First-principles data

We ran HSE06 with spin–orbit coupling on MoZnN2 (P63mc) and found that its intrinsic Seebeck coefficient at 300 K with DOS scattering is 434 μV K⁻¹, its intrinsic Seebeck coefficient at 600 K with DOS scattering is 276 μV K⁻¹ and its intrinsic Seebeck coefficient at 900 K with DOS scattering is 206 μV K⁻¹. When AlZnMg2 (Amm2) is calculated with SOGGA (remark: without LO-TO splitting), the top zone-centre optical mode is 310 cm⁻¹. When CB electrons in copper gallium sulfide (CuGaS2) (Pmn21) is calculated with r2SCAN with spin–orbit coupling (remark: The undoped crystal's own electrons and holes change the coefficient by 10 μV/K or more up to 10¹⁸ per cm³ at 300 K, up to 10¹⁹ at 600 K and up to 10¹⁹ at 900 K, and the second set's often at heavier doping and lower temperature too. Those values hang on the gap, and on giving electrons and holes the same relaxation time. r2SCAN can close a real gap. HSE06 gives these bands a gap of 0.73 eV), the Seebeck coefficient S at T = 300 K and doping concentration 1e+18 cm⁻³ is -54 μV K⁻¹, the Seebeck coefficient S at T = 300 K and doping concentration 1e+19 cm⁻³ is -79 μV K⁻¹ and the Seebeck coefficient S at T = 300 K and doping concentration 1e+20 cm⁻³ is -31 μV K⁻¹. When a (310) slab of nickel orthosilicate (Ni2SiO4) (Fd-3m) is calculated with r2SCAN+U, the surface energy is 1.9 J/m^2.